First-principles data

Q: What does DFT-r2SCAN give for Na₂WO₄ (disodium tungstate) (#227)?
A: The magnetic moment per formula unit is 0.00 μB.